Calculated properties

Calculations on KLuO2 (space group R-3m, #166) with r2SCAN shifted to the HSE06 gap yield a static index of refraction (electronic only) of 1.83, an electronic contribution to the dielectric constant of 3.35, a refractive index at a wavelength of 589 nm of 1.86, a birefringence Δn at long wavelengths of 0.065, a birefringence (λ = 589 nm) of 0.070 and an Abbe number of 44.

Calculations on CaSnAs (space group P4/nmm, #129) with r2SCAN+rVV10 yield a Sn–As nearest-neighbor distance of 2.55 Å and a Ca–As nearest-neighbor distance of 2.96 Å.

With r2SCAN shifted to the HSE06 gap, we obtain for ZnIn2O4 (space group Pnma) a real part of the refractive index for E ∥ a at 589 nm of 2.07, a RI at 589 nm (along b) of 2.03 and a c-axis refractive index at 589 nm of 2.06.

Calculations on Y migration by the vacancy mechanism in YF3 (orthorhombic, charge -3) with RPA+ on HSE06's orbitals (remark: In 64 sites r2SCAN's value is 2.99 eV, so it may not be converged with the cell's size; r2SCAN's value in the smaller cell, where this and the later corrections are taken, differs from the larger cell's by 0.21 eV; not checked against measurements) yield a barrier height for a single migration step of 3.85 Å (second-shortest distance) of 2.86 eV.

Calculations on CsDy2Ag3Te5 (space group Cmcm, #63) with r2SCAN+rVV10 yield an average atomic basin volume of cesium from Bader analysis of 36.7 Å^3, an average atomic basin volume of silver from Bader analysis of 22.9 Å^3, an average atomic basin volume of dysprosium from Bader analysis of 17.8 Å^3 and an average atomic basin volume of tellurium from Bader analysis of 39.5 Å^3.

With r2SCAN, we obtain for a ZrCr2/GaN (000-1) Schottky junction an interfacial energy of -0.24 J/m2.

With Boltzmann equation in r2SCAN, we obtain for tetragonal lithium metaborate (temperature: 300) a directionally averaged lattice contribution to the thermal conductivity at room temperature (DFT, r2SCAN) of 35.3 W m-1 K-1, a 300 K lattice thermal conductivity (LTC) in the lowest-κ direction from r2SCAN Boltzmann transport calculations of 34.03 W m-1 K-1, an average phonon linewidth-to-frequency ratio at room temperature from the Boltzmann transport equation with r2SCAN of 0.80 % and an off-diagonal share of the lattice thermal conductivity at room temperature from r2SCAN Boltzmann transport of 1.00 %.

Calculations on Ru2Si2O9 (space group Cm) with r2SCAN+rVV10 yield a maximum local moment m_max of 1.08 μ_B, a μ_0M_s of 0.00 T and an energy of the lowest non-ferromagnetic order relative to the ferromagnetic state of -153 meV per magnetic atom.

Calculations on Hf3SnC2 (space group P63/mmc) with r2SCAN yield a mass density of 11.94 g/cm^3, a signed distance to the hull of all other phases (positive above) of -16 meV/atom, a cohesive energy of the solid of 7.21 eV per atom and an electronic DOS g(EF) of 0.26 per eV per atom. When it is measured, the density is 12.3 g/cm³ (theoretical density from lattice parameters).

Calculations on Ca2TaIr4Ga3 (space group P-4m2) with r2SCAN yield an average Bader charge of Ca of 1.44 e, an average Bader charge of Ta of 1.39 e, an average Bader charge of Ir of -1.36 e and an average Bader charge of Ga of 0.39 e.

Calculations on Cs2Mg3NpF12 (space group R-3m, #166) with r2SCAN yield an atomic volume of 16.4 Å³ per atom.

Calculations on Mn2AlCr3Se8 (space group R-3m, #166) with r2SCAN (remark: without LO-TO splitting) yield a highest-frequency Γ mode without LO–TO splitting of 317 cm^-1.

With a photovoltaic cell's simulation (drift-diffusion, with HSE06's gap and AMSET on r2SCAN's bands), we obtain for CdZn3As2I2 (space group C2, #5) (light: lamp, lifetime: 1, gap: HSE06, bands: semilocal) a power conversion efficiency under lamp illumination of 27.8 %, an open-circuit voltage (VOC) under the lamp of 0.90 V, a short-circuit photocurrent normalised to incident optical power from the lamp of 396 mA/W and a FF under lamp light of 78 %.

Calculations on MoRh6Zn (space group P4/mmm, #123) with r2SCAN yield a bare intraband plasma frequency ħω_p of 4.92 eV, a minimum Drude plasma frequency over polarization directions of 4.08 eV, a lowest-energy plasmon of 22.43 eV, a localized surface plasmon resonance quality factor −ε1/ε2 at 633 nm of 0.14, a fraction of incident sunlight absorbed by an opaque specimen of 28 % and a daylight transmission at 10 nm thickness of 7 %.

Calculations on K2CrF8 (space group C2/m, #12) with HSE06 yield a calculated electronic band gap of 2.28 eV.

Calculations on Ba4RhAu (space group C2/m) with PBEsol yield an electronic density of states near the Fermi level (within about 0.2 eV) of 0.506 states/eV per atom, a Voigt–Reuss–Hill shear modulus of 6.12 GPa, an aggregate Young's modulus Y (VRH) of 15.99 GPa, a ν_VRH of 0.306, a longitudinal wave velocity of the polycrystalline aggregate of 2.001 km s⁻¹ and a polycrystalline transverse sound velocity of 1.059 km s⁻¹.